When CaNp₄O₁₂ (C2/m) is calculated with DFT (r2SCAN), the calculated band gap is 0.8 eV.